Calculated properties

Task: estimate the r2SCAN+rVV10 result for MnTl₂Sb₂Se₆ (#12).
Answer: principal EFG component Vzz at the Tl site -9.43 ×10²¹ V/m², quadrupole asymmetry parameter for thallium 0.34, principal EFG component Vzz at the Mn site 0.38 ×10²¹ V/m², quadrupole asymmetry parameter for manganese 0.86, Mn quadrupolar coupling constant CQ (absolute value) 3.05 MHz and Mn NQR frequency ν_NQR (highest line) 0.826 MHz

Task: estimate the r2SCAN result for Sc5As4S (I4/m).
Answer: principal EFG component Vzz at the As site -0.51 ×10²¹ V/m², quadrupole asymmetry parameter for arsenic 0.10, As quadrupolar coupling constant CQ (absolute value) 3.85 MHz, As NQR frequency ν_NQR (highest line) 1.93 MHz, principal EFG component Vzz at the S site 0.15 ×10²¹ V/m² and quadrupole asymmetry parameter for sulfur 0.00

Q: What does r2SCAN give for SnTaSb (#70)?
A: The principal EFG component Vzz at the Ta site is -24.5 ×10²¹ V/m², the quadrupole asymmetry parameter for tantalum is 0.49, the Ta quadrupolar coupling constant CQ (absolute value) is 1882 MHz, the Ta NQR frequency ν_NQR (highest line) is 393 MHz, the principal EFG component Vzz at the Sn site is -24.1 ×10²¹ V/m² and the quadrupole asymmetry parameter for tin is 0.38.

Q: What does r2SCAN+U+rVV10 give for CrInTl₂Br₆ (#14)?
A: The principal EFG component Vzz at the Cr site is 0.43 ×10²¹ V/m², the quadrupole asymmetry parameter for chromium is 0.22, the Cr quadrupolar coupling constant CQ (absolute value) is 1.57 MHz and the Cr NQR frequency ν_NQR (highest line) is 0.790 MHz.